Computed values

Calculations on ZnNi12Cr3 (P4/mmm) with r2SCAN + spin-orbit coupling yield a spin contribution to the magnetization of 0.33 T.

Calculations on SrCo2AsP (I4mm) with r2SCAN + spin-orbit coupling yield a spin contribution to the magnetization of 0.16 T.

Calculations on Ni12Fe3Ge (P4/mmm) with r2SCAN + spin-orbit coupling yield a spin contribution to the magnetization of 1.13 T.

Calculations on Ni4MgLa (F-43m) with r2SCAN + spin-orbit coupling yield a spin contribution to the magnetization of 0.10 T.

Calculations on CuRh5Fe4 (P4/mmm) with r2SCAN + spin-orbit coupling yield a spin contribution to the magnetization of 1.60 T.

Calculations on NiCo5Mn6 (Immm) with r2SCAN + spin-orbit coupling yield a spin contribution to the magnetization of 2.11 T.

Calculations on NiIr4 (I4/m) with r2SCAN + spin-orbit coupling yield a spin contribution to the magnetization of 0.21 T.

With r2SCAN + spin-orbit coupling, we obtain for HfVSe4 (C2/m) a spin contribution to the magnetization of 0.09 T.